Calculated properties

ZrCu (space group P4/nmm) by r²SCAN -> average formation energy E_f for a vacancy set 1.57 eV
TiTaSi (space group Fmmm) by r²SCAN -> average formation energy E_f for a vacancy set 3.01 eV